First-principles data

Compound & Space group & System & Functional & Remark & Formation energy [eV] \\
\hline
BaCaCdSb2 & Cmc21 & neutral Cd self-interstitial, 30-atom supercell, elemental reference states & DFT (LDA) & doubtful: it includes the strain energy of another functional's geometry & 0.62 \\
SrZn13 & Fm-3c & neutral Zn vacancy, 8b site (0, 0, 0), under Zn-rich conditions & DFT-r2SCAN & - & -0.13 \\
Hf2Pd2Cu2InGa & P-4m2 & neutral N interstitial, 32-atom cell, from the pure elements & DFT-HSE06 & doubtful: it includes the strain energy of another functional's geometry & 0.24 \\
Ge3Si & Pm & neutral Si vacancy (site 3 of 4), 64-atom cell, Si-rich & DFT-PBEsol & doubtful & 1.98 \\